| compound | space group | case | theory | formation energy with the Fermi level at midgap [eV] |
|---|---|---|---|---|
| AgBiP2S6 | P-1 | As on S's site, site 2i at 0.32 0.3 0.03, in the growth that favours it most | r²SCAN+rVV10 with HSE06 band edges | 0.77 |